According to r2SCAN+rVV10, MnTi2Se6 (space group C2/m) has a layer work function of 5.38 eV, a layer net moment of 3.04 μB per formula unit, a layer thickness between outermost nuclei of 3.08 Å, a layer spacing in the crystal of 6.08 Å and a shortest contact between layers of 3.65 Å.